Computed values

crystal & space group & case & experiment & theory & remark & result \\
\hline
CaLu2Te4 & P2/m & - & CaLu2Te4 (rhombohedral): density 6.42 g/cm³ & r²SCAN+rVV10 & - & density 6.49 g cm⁻³; ΔE vs. competing phases 12 meV atom⁻¹; cohesive energy (E$_{coh}$) 4.70 eV per atom \\
Mg$_{4}$Ru$_{2}$CuAg intermetallic & #123 & superlattice with 1/1 periodicity & - & DFT-r2SCAN & - & density 6.318 g cm⁻³; mean nearest-neighbour distance 2.714 Å; unit cell dimension a 4.247 Å; lattice parameter c 6.859 Å; mean bond length at the Cu site for 12-fold coordination 2.800 Å; mean bond length at the Ag site for 12-fold coordination 2.842 Å \\
cesium yttrium diphosphate (CsYP₂O₇) & P2₁/c & - & - & r²SCAN with spin–orbit coupling & - & valence-band spin-splitting energy 0.00 meV; spin-splitting parameter α of the valence band 0.00 eV Å; magnitude of the conduction-band spin splitting 0.00 meV; k-linear conduction-band spin-splitting coefficient 0.00 eV Å \\
InGa$_{3}$As$_{4}$ (indium gallium arsenide) & #215 & (110) facet & - & r²SCAN+rVV10 & - & surface electron affinity (semilocal DFT) 4.32 eV; surface semilocal ionization energy 5.09 eV \\
FeF$_{6}$ (iron fluoride) & #15 & - & - & r²SCAN+U+rVV10 & has imaginary modes; without LO-TO splitting & top zone-centre optical mode 1037 cm⁻¹ \\
BiTaO$_{4}$ (bismuth tantalum oxide) & #8 & - & - & DFT-r2SCAN & - & elastic stiffness C44 31.1 GPa; elastic stiffness C55 30.6 GPa; elastic stiffness C66 41.0 GPa; elastic stiffness C15 -14.5 GPa; elastic stiffness C25 14.3 GPa; elastic stiffness C35 -5.3 GPa \\
C22H13BrO3 & P-1 & - & - & r²SCAN+rVV10 & - & per-atom electron population of the occupied Br(4p) states 5.0; Br 4p-band center vs. VBM (occupied states) -2.31 eV \\
KLaIn$_{2}$Cl$_{6}$ (potassium lanthanum indium chloride) & #146 & - & - & MACE-MPA-0 (machine-learned potential) & without LO-TO splitting & top zone-centre optical mode 229 cm⁻¹ \\
BaAu$_{2}$O$_{4}$ (barium gold oxide) & #88 & Ni$_{\mathrm{Ba}}$ defect, μ$_{i}$ fixed by the host's decomposition phases & - & r²SCAN with HSE06 band edges & further charges may be stable & defect formation energy E^f for a mid-gap Fermi level 4.08 eV \\
BiFeO$_{4}$ (bismuth iron oxide) & #88 & - & - & r²SCAN+U & - & electron band mass 0.20 m₀ \\
Ag2MgSiTe4 & I-42m & holes & - & HSE06 with spin–orbit coupling & - & S at carrier concentration 1e+18 cm⁻³ and T = 900 K 639 μV K⁻¹; S at carrier concentration 1e+19 cm⁻³ and T = 900 K 444 μV K⁻¹; S at carrier concentration 1e+20 cm⁻³ and T = 900 K 261 μV K⁻¹; S at carrier concentration 1e+21 cm⁻³ and T = 900 K 121 μV K⁻¹ \\
CdI$_{2}$ (cadmium iodide) & - & Br$_{\mathrm{I}}$ defect in a sheet, on 1 of 24 sublattice sites & - & DFT (LDA) & - & conduction band minimum below the vacuum level 3.97 eV \\
ZnAsS$_{3}$ & #12 & +1.5% equibiaxial strain in (001), other strain components zero & - & r²SCAN+D3(BJ) & - & lowest zone-centre optic mode frequency (negative when imaginary) 48.84 cm⁻¹ \\
Al(111) on Tl$_{2}$O(0001) & - & - & - & r²SCAN+rVV10 with HSE06 band edges & this method failed a lab check: a barrier's change between two metals on one substrate & Schottky barrier to the conduction band -0.0905 eV; Schottky barrier to the valence band 1.05 eV \\
Y$_{2}$Ir$_{5}$B$_{4}$ (yttrium iridium boride) & #69 & - & - & DFT-r2SCAN & - & elastic stiffness C44 94.5 GPa; elastic stiffness C55 116 GPa; elastic stiffness C66 116 GPa \\
K$_{3}$Al$_{2}$As$_{3}$ (potassium aluminum arsenide) & #11 & Mn$_{\mathrm{Al}}$ defect & - & DFT-HSE06 & further charges may be stable & (0/1-) defect level above the top of the valence band 0.49 eV; (0/1-) defect level below the bottom of the conduction band 1.60 eV \\